Calculated properties

Formula & Symmetry & System & Theory & Remark & Result \\
\hline
Zn2SnSiN4 & Pmn21 & - & r²SCAN & - & electron effective mass m* 0.23 m0 \\
Sr5CaAl2O8F2 & Fmm2 & Ho on Ca's site, in the growth that favours it most & r2SCAN with HSE06 band edges & further charges may be stable & formation energy with the Fermi level at midgap -0.32 eV \\